Calculated properties

[r2SCAN with HSE06 band edges] Mg2Ti3O8 (P63mc), interstitial O (remark: further charges may be stable): transition level above valence band (+3/+1) = 1.26 eV, transition level below conduction band (+3/+1) = 3.13 eV, transition level above valence band (+1/0) = 1.65 eV, transition level below conduction band (+1/0) = 2.74 eV
[r2SCAN with HSE06 band edges] Sr2NbN3 (C2/c), Nb vacancy, in the growth that favours it most: formation energy with Fermi level in mid gap = 3.37 eV
[r2SCAN] AgBa3Tl2 (Cmmm): resistivity times mean free path along worst axis = 42.4 ×10⁻¹⁶ Ω m²
[r2SCAN+rVV10] Th4SiPTe2 (P2/m): mean Bader basin volume (Th) = 24.8 Å³, mean Bader basin volume (Si) = 29.2 Å³, mean Bader basin volume (P) = 27.4 Å³, mean Bader basin volume (Te) = 37.6 Å³
[r2SCAN] Ga2Mg (P6/mmm): unscreened plasma energy of free electrons = 9.83 eV, least unscreened plasma energy over polarisations = 9.63 eV, lowest plasmon = 13.59 eV, plasmonic quality −ε1/ε2 at 633 nm = 1.8, sunlight absorbed by an opaque piece = 13 %, daylight through a 10 nm film = 14 %
[r2SCAN] NiSi3Th (Cmmm): states at the Fermi level = 0.29 per eV per atom
[PBE0] MnSiO3 (P21/c): spin moment of Mn = 4.24 μB
[PBEsol] fluorite-type NiSi2: lowest optical phonon at the zone centre (negative if imaginary) = 310.3 cm⁻¹, electron-phonon coupling constant λ = 0.269, electrons' mean free path at 300 K = 13.48 nm